Computed values

crystal, space group, system, method, remark, result
Ca₂TeS, "P6₃/mmc, hexagonal", -, r²SCAN + SOC, -, valence-band spin splitting Δv 0.00 meV; k-linear spin-splitting coefficient of the valence band 0.00 eV Å; SOC-induced conduction-band spin splitting 0.00 meV; conduction-band spin-splitting coefficient α 0.00 eV Å
MgZnO₂, "R3̄m, rhombohedral", native Mg interstitial (Mgᵢ), r²SCAN with HSE06 band edges, further charges may be stable, (+/2+) thermodynamic transition level above the valence band edge 4.40 eV; (+/2+) thermodynamic transition level below the conduction band edge 0.07 eV; (0/+) thermodynamic transition level below the conduction band edge 0.02 eV
Sr₂MgGa₄Al₃, "P4̄m2, tetragonal", -, r2SCAN, -, imaginary dielectric function ε2 (interband only) at 3 eV 20; imaginary dielectric function ε2 (interband only) at 5 eV 4.7
Au₂SnBi, "Pmmn, orthorhombic", -, r²SCAN+rVV10, -, hyperbolic bandwidth 0.00 eV; average interband dielectric loss factor ε″ over the 800–2500 nm band 49